{"formula": "potassium cerium bromide KCeBr3", "sg": "C2/m", "xc": "r²SCAN+U", "nearest-neighbour Ce–Br distance [angstrom]": 3.00, "nearest-neighbour K–Br distance [angstrom]": 3.28}
{"formula": "YCmZr2O7", "sg": "Imma", "xc": "hybrid DFT (HSE06)", "calculated Eg^dir [eV]": 4.34, "calculated E_gap with SO coupling [eV]": 3.75}
{"formula": "La10Ga3Bi3 intermetallic", "sg": "P-62m", "xc": "DFT (r2SCAN)", "interstitial electron count per f.u.": 0.46}
{"formula": "LaPtAuGa2 intermetallic", "sg": "P4/nmm", "xc": "DFT (r2SCAN)", "Im ε_inter at ħω = 3 eV": 8.8, "Im ε_inter at ħω = 5 eV": 8.3}
{"formula": "Rh2AuIn4", "sg": "R-3m", "xc": "DFT (r2SCAN)", "Vzz at the Rh nucleus [×10²¹ V/m²]": -9.58, "η of the EFG at Rh": 0.00}
{"formula": "Nb2FeIn intermetallic", "sg": "P4/mmm", "xc": "r²SCAN with spin–orbit coupling", "Fe orbital magnetic moment (spin quantization axis along b) [μ_B]": 0.045, "iron orbital moment m_orb for S ∥ c [μ_B]": 0.039}
{"formula": "Pu2C3-type Y2C3(100) contact on tetragonal HfO2(001)", "xc": "r²SCAN+rVV10 with HSE06 band edges", "remark": "this method failed a lab check: a barrier's change between two metals on one substrate", "Ec − EF at the interface [eV]": 0.85, "EF − Ev at the interface [eV]": 5.46}
{"formula": "RuCoNi2 intermetallic", "sg": "P-6m2", "case": "(11-20) surface, slab thickness = 5.1 Å", "xc": "PBEsol+DMFT", "maximum dynamically screened moment of a d shell in the paramagnetic state [μ_B]": 1.671, "largest equal-time local magnetic moment of any d shell [μ_B]": 1.890}
{"formula": "BaAgIn2Sn", "sg": "I4mm", "xc": "DFT (r2SCAN)", "Vzz at the In nucleus [×10²¹ V/m²]": -8.81, "η of the EFG at In": 0.61, "In quadrupolar coupling magnitude [MHz]": 165, "maximum indium nuclear quadrupole resonance (NQR) frequency [MHz]": 26.6, "Vzz at the Sn nucleus [×10²¹ V/m²]": -3.75, "η of the EFG at Sn": 0.00}
{"formula": "ZnGaON", "sg": "Pca21", "xc": "DFT (r2SCAN)", "n (E ∥ a)": 2.202, "nb": 2.168, "n (E ∥ c)": 2.226}
{"formula": "1L-BiI3/1L-In2Se3-down", "xc": "r²SCAN+rVV10", "E_bind [meV/Å²]": 10.13, "interface spacing [angstrom]": 3.653, "interface dipole potential step [eV]": -0.02}
{"formula": "samarium iridium germanide SmIr2Ge2", "sg": "P4/nmm", "xc": "DFT (r2SCAN)", "Drude plasma frequency [eV]": 4.0, "Fermi velocity vF (rms) [×10⁶ m/s]": 0.48, "ħω_ln [meV]": 9.8, "root-mean-square phonon energy ħω_2 weighted by electron–phonon coupling [meV]": 13, "EPC constant λ × second moment of the phonon energy ⟨ω²⟩ [meV²]": 120, "energy below which phonons contribute 50% of the EPC constant λ [meV]": 9.6}
{"formula": "ZrTaNbSb", "sg": "I4/mmm", "xc": "HISS", "density of states within about 0.2 eV of the Fermi energy [states/eV per atom]": 0.463}
{"formula": "rubidium lithium plutonium bromide Rb3Li2PuBr9", "sg": "P-3m1", "xc": "r²SCAN+U", "formation enthalpy [eV per atom]": -1.81}
{"formula": "TaWCN", "sg": "Pmm2", "xc": "DFT (r2SCAN)", "remark": "doubtful", "room-temperature resistivity [uOhm cm]": 23.1}
{"formula": "thenardite-type silver(I) sulfate (111) surface", "xc": "r²SCAN+rVV10", "surface energy [J/m^2]": 0.48}